Calculated properties

| Formula | Symmetry | Theory | Remark | Result |
|---|---|---|---|---|
| Sr2IrCd | Cm | r2SCAN meta-GGA | - | unit cell volume (8 atoms) 286.4 Å³ |
| inverse perovskite La₃InN | - | MACE-MPA-0 (machine-learned potential) | - | unit cell volume (Z = 1) 133.9 Å³ |
| Sc-Mg-Mn compound Sc₆MgMn₂ | #71 | r2SCAN meta-GGA | - | volume of the unit cell (Z = 4) 805.3 Å³ |
| carbon disulfide (CS₂) | #64 | PET-OMAD-S+D3(BJ) (machine-learned potential) | doubtful: it relaxed to a cell whose proportions differ from the given one's by over 8% | conventional cell volume (12 atoms) 271.8 Å³ |
| PbTe | P63/mmc | r2SCAN meta-GGA | - | unit cell volume (4 atoms) 141.8 Å³ |
| W2Ag | P-3m1 | DFT (PBEsol) | - | conventional cell volume 47.72 Å³; number of atoms in the cell 3 |
| thorium iron cobalt silicide (ThFeCo₄Si₃) | #123 | r2SCAN meta-GGA | - | volume of the conventional unit cell (Z = 1) 121.3 Å³ |
| K2Hg3Se | P-62m | r2SCAN meta-GGA | - | unit cell volume (6 atoms) 177.7 Å³; volume per atom 29.62 Å³ |
| SbGa₃N₄ | #6 | DFT (PBE) | - | unit cell volume 105.5 Å³; number of formula units Z 1 |
| YTiGeH | #139 | r2SCAN meta-GGA | - | cell volume (Z = 4) 257.1 Å³; volume per atom 16.07 Å³ |
| GaInPSb | #25 | DFT (PBEsol) | - | volume of the conventional unit cell 107.4 Å³; number of formula units Z 1 |
| delta′-Ti2N | I41/amd | DFT (PBEsol) | - | volume of the unit cell 148.0 Å³; number of formula units Z 4 |